Computed values

According to r2SCAN with HSE06 band edges, beta-strontium cyanamide has a p type limit above valence band of 1.20 eV and a n type limit below conduction band of -0.59 eV.
At the r2SCAN+rVV10 with HSE06 band edges level, Sb₂Te₂S (R-3m) shows a p type limit above valence band of -0.33 eV and a n type limit below conduction band of 0.08 eV.
At the r2SCAN with HSE06 band edges level, BaSbO₂Cl (Cmcm) (remark: only lower bounds) shows a p type limit above valence band of 0.45 eV and a n type limit below conduction band of 0.78 eV.
According to r2SCAN+rVV10 with HSE06 band edges, CdSbP (C2) has a p type limit above valence band of 0.04 eV and a n type limit below conduction band of -0.37 eV.
At the r2SCAN with HSE06 band edges level, RhSbS₃ (Pnma) (remark: only lower bounds) shows a p type limit above valence band of 0.18 eV and a n type limit below conduction band of 0.22 eV.
According to r2SCAN with HSE06 band edges, Rb₂NaHoF₆ (I4/m) (remark: only lower bounds) has a p type limit above valence band of 0.93 eV and a n type limit below conduction band of 0.44 eV.
At the r2SCAN+rVV10 with HSE06 band edges level, HgCdTeSe (R3m) shows a p type limit above valence band of -0.40 eV and a n type limit below conduction band of -0.44 eV.
According to r2SCAN with HSE06 band edges, 2H-YCuO2 (P63/mmc) (remark: only lower bounds) has a p type limit above valence band of -0.06 eV and a n type limit below conduction band of 1.69 eV.